Computed values

Q: What does r2SCAN+rVV10 give for CsCuO (No. 74)?
A: The magnetic moment is 0.00 μB/formula unit.

Q: What does r2SCAN give for MgVRh2 (No. 225) (remark: other calculations of this phase find no net moment)?
A: The total magnetic moment is 0.95 μB per formula unit.

Task: estimate the r2SCAN+rVV10 result for NaCl-type lanthanum monoantimonide.
Answer: magnetic moment 0.00 μB per formula unit

Task: estimate the r2SCAN result for HfZrCoNi (No. 216).
Answer: net magnetic moment 0.3 μB/formula unit